Computed values

r2SCAN predicts that Co2 Si3 (space group #164) has a photon-energy span of the hyperbolic band of 0.00 eV, a chroma of 2, a L* value of 73, an a* (redness/greenness) of -1, a b* of 2 and a lowest plasma energy Ep over electric-field directions of 3.09 eV. r2SCAN gives Co1 Li3 Ni4 O8 (space group #12) a photon-energy span of the hyperbolic band of 0.00 eV, a chroma of 5, a L* value of 55, an a* (redness/greenness) of -3, a b* of -4 and an α_sol (flat surface) of 76 %. r2SCAN+rVV10 predicts that WC-type molybdenum monocarbide has a photon-energy span of the hyperbolic band of 0.02 eV, a chroma of 5, a L* value of 75, an a* (redness/greenness) of 1, a b* of -5 and a lowest plasma energy Ep over electric-field directions of 3.79 eV. r2SCAN gives alpha-ditantalum carbide a photon-energy span of the hyperbolic band of 0.00 eV, a chroma of 3, a L* value of 75.7, an a* (redness/greenness) of 0.00, a b* of 3 and a lowest plasma energy Ep over electric-field directions of 3.72 eV.